Simulation summary

According to r2SCAN+U on a learned potential's paths, migration of the F vacancy in F₆NiPd (space group R3̄) (ion charge: -1, path: the easiest that leads in all three directions) has a 3D migration barrier of 1.37 eV.

At the DFT (r2SCAN) level, Ca₂Ni₃ (space group P3̄m1) shows a bulk modulus B of 45 GPa.

At the DFT (r2SCAN) level, CoRuScZr (space group P4mm) (remark: metallic, and in good metals electrons carry most of the heat) shows a bulk/shear modulus ratio of 1.89, a longitudinal speed of sound of 5.67 km s⁻¹, a S-wave velocity V_S of 3.16 km s⁻¹, a v_m of 3.52 km s⁻¹, a T_Debye of 412 K and a minimum lattice thermal conductivity of 1.0 W/m·K.

At the DFT (r2SCAN) level, Y(ClO4)3 (space group P63/m) (remark: without LO-TO splitting) shows a highest Γ-point phonon frequency of 1281 cm^-1.

At the r2SCAN+SOC level, Ge₂PbSnTe₆ (space group P312) (-1% equibiaxial strain in (0001)) shows a DOS within ~0.2 eV of E_F of 0.310 states/eV per atom.

At the r2SCAN+U shifted to the HSE06 gap level, MgNiO₆Si₂ (space group C2/c) shows an E_onset (direct absorption, α = 1/μm) of 6.01 eV, a calculated excess of the optical onset over the energy gap of 0.12 eV, an E_onset (direct absorption, α = 10/μm) of 6.73 eV, a direct-transition absorption coefficient α(589 nm) of 0.00 per μm and an ideal solar conversion efficiency of a 0.5 micron thick PV cell without phonon-assisted absorption of 0.0 %.

According to DFT (r2SCAN), an Al₆Co₅(001) slab (space group Immm) (Co-terminated, with CoAl₂ beneath) has a direction-averaged surface stress (tensile positive) of 1.9 N/m.

At the DFT (LDA) level, a Cu₄Ga₂ScZr(112̄0) slab (space group P6̄m2) (thickness t = 4.2 Å) (remark: doubtful: it includes the strain energy of another functional's geometry) shows a γ_surf of 1.84 J m-2.